With r²SCAN, we obtain for TiRhSn (space group P-62m) a mean Bader basin volume (Ti) of 11.0 Å³, a mean Bader basin volume (Rh) of 20.4 Å³ and a mean Bader basin volume (Sn) of 19.6 Å³.

With r²SCAN, we obtain for Sn3InPt4Y2 (space group P-4m2) a mean Bader basin volume (Y) of 17.3 Å³, a mean Bader basin volume (Pt) of 26.0 Å³, a mean Bader basin volume (In) of 18.7 Å³ and a mean Bader basin volume (Sn) of 19.8 Å³.